Computed values

Calculations on WNa5SbSe8 (P-4, #81) (element: Na, temperature: 600, vacancies: 2) with PET-MAD corrected by r2SCAN+rVV10, by classical dynamics yield a log10 of the Na tracer diffusion coefficient (or its upper bound) at 600 K with 2% Na vacancies, from MD with a DFT-corrected potential of -4.96 cm²/s, a log σ_ion (or upper bound) for Na at T = 600 K and 2% Na-site vacancy concentration of -0.17 log₁₀ of S/cm and a Na diffusion activation energy E_a (2% of Na sites vacant, MD with a DFT-corrected MLIP) of 0.14 eV.